First-principles data

AlN, complex formed by interstitial nitrogen and sulfur at the nitrogen position | DFT-r2SCAN | transition level above valence band (+1/0): 0.98 eV
Bi₄Se₃ (0001) (R-3m)/GeTe (11-20) (R3m) interface | r2SCAN+rVV10 | shortest distance across: 3.24 Å | interface dipole: -0.24 eV
CuZnGaSe₃ [#8], at a temperature of 600 K | DFT-r2SCAN | lattice thermal conductivity within one 100 nm grain (a): 2.1 W/(m K) | lattice thermal conductivity within one 100 nm grain (b): 2.4 W/(m K) | lattice thermal conductivity within one 100 nm grain (c): 1.9 W/(m K)
V₂WMoC₃ [#8] | DFT-r2SCAN | formation energy: -0.32 eV/atom
Li₂PdF₆ [#136] | DFT-r2SCAN | hole mass (in the ab plane): 5.1 m_e
Y₃Au₇Ga₄ [#12] | DFT-r2SCAN | unscreened plasma energy of free electrons: 3.68 eV | least unscreened plasma energy over polarisations: 2.91 eV | lowest plasmon: 12.44 eV | plasmonic quality −ε1/ε2 at 633 nm: 0.29 | sunlight absorbed by an opaque piece: 38 % | daylight through a 10 nm film: 26 %
Y2Pt2Al3 [C2/m] | DFT-r2SCAN | states at the Fermi level: 0.52 per eV per atom
AgVF6 [P42/mcm], electrons | r2SCAN+SOC (remark: The undoped crystal's own electrons and holes change the coefficient by 10 μV/K or more up to 10¹⁹ per cm³ at 900 K, and the second set's often at heavier doping and lower temperature too. Those values, of which some even have their sign reversed, hang on the gap, and on giving electrons and holes the same relaxation time. r2SCAN usually makes a gap too narrow. HSE06 gives these bands a gap of 2.40 eV; The electrons are so heavy that they may hop rather than move in bands, which the calculation assumes) | Seebeck coefficient at 900 K (doping 1e+18 per cm³): 472 μV/K | Seebeck coefficient at 900 K (doping 1e+19 per cm³): -288 μV/K | Seebeck coefficient at 900 K (doping 1e+20 per cm³): -519 μV/K | Seebeck coefficient at 900 K (doping 1e+21 per cm³): -326 μV/K
cuprite Cu₂O, complex formed by magnesium at the copper position and magnesium at the copper position | DFT-r2SCAN (remark: the host may rearrange around Mg_Cu–Mg_Cu(0)) | binding energy (positive if they attract) (Mg_Cu(0) + Mg_Cu(0) → Mg_Cu–Mg_Cu(0)): 1.57 eV
2H-TaTe₂ [#194] | r2SCAN+rVV10 | density: 8.75 g/cm³ | energy above competing phases: 26 meV/atom | states at Fermi level: 0.46 per eV per atom; vs experimental value: TaTe2 (phase not stated): density = 9.4 g/cm³ (monoclinic)
Cr₂CoNi₉ [#123] | DFT-r2SCAN | states at the Fermi level: 1.22 per eV per atom
Rb₂PbCl₄F₂ [#12] | r2SCAN+rVV10 | energy above hull: 28 meV/atom | cohesive energy: 3.26 eV/atom | density: 4.10 g/cm³ | formation energy with spin-orbit coupling: -1.927 eV/atom
RbBi₂ [#227] | r2SCAN+rVV10 | formation energy: -0.38 eV/atom
ScGa2AlN4 [P-42m], -2.4% biaxial strain in the (100) plane | DFT-PBEsol | volume: 11.6 Å³/atom
Cs₃AmSb₂O₆ [#164] | DFT-r2SCAN | field gradient Vzz (Sb): -28.5 ×10²¹ V/m² | field gradient's asymmetry (Sb): 0.00 | quadrupole coupling size (Sb): 374 MHz | highest NQR line (Sb): 112 MHz | field gradient Vzz (O): 8.33 ×10²¹ V/m² | field gradient's asymmetry (O): 0.02
BaTaO₂N [#123] | r2SCAN+SOC (remark: The undoped crystal's own electrons and holes change the coefficient by 10 μV/K or more up to 10¹⁹ per cm³ at 900 K, and the second set's often at heavier doping and lower temperature too. Those values hang on the gap, and on giving electrons and holes the same relaxation time. r2SCAN usually makes a gap too narrow. HSE06 gives these bands a gap of 1.43 eV) | undoped conductivity over relaxation time (300 K): 5.2e-06 ×10¹⁸ per Ω m s | undoped conductivity over relaxation time (600 K): 0.0085 ×10¹⁸ per Ω m s | undoped conductivity over relaxation time (900 K): 0.16 ×10¹⁸ per Ω m s